Simulation summary

AlAuCu2 (P4/mmm) (at the lattice parameters of Pd2AuAl) was studied in SOGGA, where its N(E) within ~0.2 eV of E_F equals 0.279 states/eV per atom, its ⟨v_F⟩ equals 8.868 10⁵ m/s, its C11 equals 139.0 GPa, its C12 equals 76.35 GPa, its C13 equals 96.59 GPa and its C33 equals 86.13 GPa.
The (0 0 1) facet of V (Fd-3m) (8.0-Å-thick slab) was studied in r²SCAN, where its N(E) within ~0.2 eV of E_F equals 1.060 states/eV per atom.